First-principles data

Pt (111) in contact with orthorhombic perovskite-structured YAlO3 (100) by r²SCAN+rVV10 (remark: this method failed a lab check: a work of adhesion's change between two substrates) => separation work 1.42 J m-2, work of adhesion (limited to the metal's work of cohesion) 1.42 J m-2, angle of contact 109 °
I-42d CdSnP2 (110) covered by Pbam Bi2Al4O9 (100) by r²SCAN+rVV10 => ideal work of separation (W_sep) 0.68 J m-2, shortest nearest-neighbour distance across the interface 1.65 Å, dipole potential step across the interface -1.27 eV
Cmcm BaZnOS(110) on I41/amd ScVO4(100) by r²SCAN+rVV10 => ideal work of separation (W_sep) 1.00 J m-2, shortest nearest-neighbour distance across the interface 2.01 Å, dipole potential step across the interface -0.82 eV
R-3c IrF3 (0001) covered by P6_3/mmc BN (0001) by r²SCAN+rVV10 => ideal work of separation (W_sep) 0.56 J m-2, shortest nearest-neighbour distance across the interface 2.23 Å, dipole potential step across the interface -2.11 eV